Calculated properties

rhombohedral ULa6S12 (#148)
functional: r2SCAN+rVV10
electron occupation of the 3p subshell per sulfur atom: 4.6
VBM-referenced center of mass of the occupied S 3p partial DOS: -1.62 eV

orthorhombic CrNiCuO4 (#74)
functional: r2SCAN+U
electron occupation of the 3d subshell per copper atom: 9.2
EF-referenced center of mass of the occupied Cu 3d partial DOS: -3.50 eV
electron occupation of the 3d subshell per nickel atom: 8.1
EF-referenced center of mass of the occupied Ni 3d partial DOS: -3.43 eV
electron occupation of the 3d subshell per chromium atom: 4.0
EF-referenced center of mass of the occupied Cr 3d partial DOS: -2.70 eV

orthorhombic GaNb2Zr (#63)
functional: r²SCAN
electron occupation of the 4d subshell per zirconium atom: 3.0
EF-referenced center of mass of the occupied Zr 4d partial DOS: -1.49 eV
electron occupation of the 4d subshell per niobium atom: 4.2
EF-referenced center of mass of the occupied Nb 4d partial DOS: -1.78 eV
electron occupation of the 4s subshell per gallium atom: 1.1
EF-referenced center of mass of the occupied Ga 4s partial DOS: -6.55 eV

trigonal HgCeI6 (#162)
functional: r2SCAN+rVV10
electron occupation of the 5d subshell per cerium atom: 2.2
electron occupation of the 4f subshell per cerium atom: 1.1
VBM-referenced center of mass of the occupied Ce 4f partial DOS: -0.74 eV
electron occupation of the 5d subshell per mercury atom: 10
VBM-referenced center of mass of the occupied Hg 5d partial DOS: -6.23 eV
electron occupation of the 5p subshell per iodine atom: 5.2

tetragonal FeTi4Si (#124)
functional: r²SCAN
electron occupation of the 3d subshell per titanium atom: 2.9
EF-referenced center of mass of the occupied Ti 3d partial DOS: -1.39 eV
electron occupation of the 3d subshell per iron atom: 6.8
EF-referenced center of mass of the occupied Fe 3d partial DOS: -2.45 eV
electron occupation of the 3p subshell per silicon atom: 3.2
EF-referenced center of mass of the occupied Si 3p partial DOS: -3.43 eV

orthorhombic Mg5Eu3Ge5 (#62)
functional: r²SCAN
electron occupation of the 5d subshell per europium atom: 1.8
EF-referenced center of mass of the occupied Eu 5d partial DOS: -3.22 eV
electron occupation of the 4f subshell per europium atom: 6.9
EF-referenced center of mass of the occupied Eu 4f partial DOS: -0.48 eV
electron occupation of the 4s subshell per germanium atom: 1.5
EF-referenced center of mass of the occupied Ge 4s partial DOS: -8.88 eV

monoclinic Ta2Cs3AsS11 (#14)
functional: r2SCAN+rVV10
electron occupation of the 5p subshell per cesium atom: 6.0
VBM-referenced center of mass of the occupied Cs 5p partial DOS: -7.67 eV
electron occupation of the 5d subshell per tantalum atom: 3.7
electron occupation of the 4s subshell per arsenic atom: 1.7
VBM-referenced center of mass of the occupied As 4s partial DOS: -10.54 eV
electron occupation of the 4p subshell per arsenic atom: 2.8

triclinic U3Ce2O10 (#2)
functional: r2SCAN+U
electron occupation of the 5d subshell per cerium atom: 1.3
EF-referenced center of mass of the occupied Ce 5d partial DOS: -4.94 eV
electron occupation of the 4f subshell per cerium atom: 1.0
EF-referenced center of mass of the occupied Ce 4f partial DOS: -1.49 eV
electron occupation of the 6d subshell per uranium atom: 1.4
EF-referenced center of mass of the occupied U 6d partial DOS: -5.29 eV

C6H5N5 (Cc)
functional: r2SCAN+rVV10
electron occupation of the 2p subshell per carbon atom: 2.8
VBM-referenced center of mass of the occupied C 2p partial DOS: -4.82 eV
electron occupation of the 1s subshell per hydrogen atom: 0.7
VBM-referenced center of mass of the occupied H 1s partial DOS: -5.89 eV
electron occupation of the 2p subshell per nitrogen atom: 3.4
VBM-referenced center of mass of the occupied N 2p partial DOS: -3.61 eV

tetragonal HfBiGe2O8 (#119)
functional: r²SCAN
electron occupation of the 6s subshell per bismuth atom: 1.5
EF-referenced center of mass of the occupied Bi 6s partial DOS: -8.54 eV
electron occupation of the 6p subshell per bismuth atom: 1.1
EF-referenced center of mass of the occupied Bi 6p partial DOS: -5.07 eV
electron occupation of the 5d subshell per hafnium atom: 1.6
EF-referenced center of mass of the occupied Hf 5d partial DOS: -4.34 eV

monoclinic Pu3Tl2LiO12 (#12)
functional: r2SCAN+U
electron occupation of the 5f subshell per plutonium atom: 4.8
VBM-referenced center of mass of the occupied Pu 5f partial DOS: -2.17 eV
electron occupation of the 2p subshell per oxygen atom: 4.4
VBM-referenced center of mass of the occupied O 2p partial DOS: -2.52 eV

Nd2TeO6 (P212121)
functional: r²SCAN
electron occupation of the 2p subshell per oxygen atom: 4.9
VBM-referenced center of mass of the occupied O 2p partial DOS: -1.78 eV

Ho2Cu2In (P4/mbm)
functional: r²SCAN
electron occupation of the 5d subshell per holmium atom: 2.2
EF-referenced center of mass of the occupied Ho 5d partial DOS: -2.19 eV
electron occupation of the 3d subshell per copper atom: 9.7
EF-referenced center of mass of the occupied Cu 3d partial DOS: -3.41 eV
electron occupation of the 5s subshell per indium atom: 1.2
EF-referenced center of mass of the occupied In 5s partial DOS: -5.81 eV

trigonal HfInCsF6 (#149)
functional: r²SCAN
electron occupation of the 5p subshell per cesium atom: 6.0
VBM-referenced center of mass of the occupied Cs 5p partial DOS: -6.55 eV
electron occupation of the 5s subshell per indium atom: 1.9
VBM-referenced center of mass of the occupied In 5s partial DOS: -0.87 eV
electron occupation of the 5p subshell per indium atom: 0.3
VBM-referenced center of mass of the occupied In 5p partial DOS: -4.06 eV

rhombohedral Pt6Fe7 (#166)
functional: r²SCAN
electron occupation of the 3d subshell per iron atom: 6.7
EF-referenced center of mass of the occupied Fe 3d partial DOS: -2.85 eV
electron occupation of the 5d subshell per platinum atom: 9.1
EF-referenced center of mass of the occupied Pt 5d partial DOS: -3.40 eV

hexagonal Al3Ir2NiY3 (#189)
functional: r²SCAN
electron occupation of the 4d subshell per yttrium atom: 2.1
EF-referenced center of mass of the occupied Y 4d partial DOS: -2.72 eV
electron occupation of the 3d subshell per nickel atom: 8.9
EF-referenced center of mass of the occupied Ni 3d partial DOS: -1.99 eV
electron occupation of the 5d subshell per iridium atom: 8.2
EF-referenced center of mass of the occupied Ir 5d partial DOS: -2.73 eV